DFT results

- amorphous C-B (47 at.% B, balance C, mass density 2.710 g cm⁻³): r2SCAN+rVV10 (remark: a learned potential made the glass) harmonic specific heat at 100 K 0.120 J/g·K, harmonic specific heat at 150 K 0.296 J/g·K, harmonic specific heat at 200 K 0.504 J/g·K, harmonic specific heat at 250 K 0.714 J/g·K, harmonic specific heat at 300 K 0.910 J/g·K, harmonic specific heat at 400 K 1.23 J/g·K